DFT results

[DFT (r2SCAN)] CoAl4 [Cmmm]: theoretical energy band gap = 0.00 eV
[DFT (r2SCAN)] SrRuRhSb2 [No. 119]: theoretical energy band gap = 0.00 eV
[GW (G0W0@r2SCAN)] Cu2CdSiS2Se2 [No. 42], pressure: 1 GPa: theoretical energy band gap = 1.49 eV
[hybrid DFT (HSE06)] ZnWN2 [No. 160]: theoretical energy band gap = 0.45 eV
[DFT (r2SCAN)] Li3OsO4 [No. 13]: theoretical energy band gap = 1.45 eV
[hybrid DFT (HSE06)] Ga2NbO5 [No. 2]: theoretical energy band gap = 0.00 eV
[r2SCAN+rVV10] Na3ScSb2Se6 [No. 12]: theoretical energy band gap = 1.46 eV
[hybrid DFT (HSE06)] MgIn2S4 [No. 121], using the MgIn2Se4 cell parameters: theoretical energy band gap = 2.45 eV
[DD-RSH-CAM] Sr6Bi3IBr2 [No. 12], (001) biaxial strain, ε = +3%: theoretical energy band gap = 1.69 eV
[DFT (r2SCAN)] NiAgIn2 [No. 44]: theoretical energy band gap = 0.00 eV
[HSEsol] Cu2HgPbSeTe3 [No. 8]: theoretical energy band gap = 0.00 eV
[DFT-LDA] PbSn2S2Se [No. 36]: theoretical energy band gap = 0.38 eV
[DFT (PBEsol)] Hg4ZnS5 [I-4m2], (100) surface, 6.1 Å film: theoretical energy band gap = 0.90 eV
[hybrid DFT (HSE06)] BaSrYNbO6 [No. 216]: theoretical energy band gap = 4.51 eV
[hybrid DFT (HSE06)] GexTi1−xO2 (x = 0.881) [No. 136], random substitutional alloy: theoretical energy band gap = 3.83 eV
[r2SCAN+rVV10] K2Pa2USe6 [No. 12]: theoretical energy band gap = 0.00 eV
[hybrid DFT (HSE06)] AuGaSi [No. 12]: theoretical energy band gap = 0.00 eV
[r2SCAN+rVV10] CuTe3 [No. 229]: theoretical energy band gap = 0.00 eV
[r2SCAN+rVV10] Fr2CaCl4 [No. 139]: theoretical energy band gap = 5.39 eV
[DFT (r2SCAN)] HfCuNiAl [No. 186]: theoretical energy band gap = 0.00 eV
[hybrid DFT (HSE06)] FeTaNbO6 [Cm], spins parallel: theoretical energy band gap = 2.81 eV
[r2SCAN+rVV10] AgPaSe3 [No. 12]: theoretical energy band gap = 1.10 eV
[AM05] YLu3S8 [No. 1]: theoretical energy band gap = 1.79 eV
[DFT (r2SCAN)] HfTaNbC3 [No. 156], +2.4% (11-20) biaxial strain, out-of-plane dimension fixed: theoretical energy band gap = 0.00 eV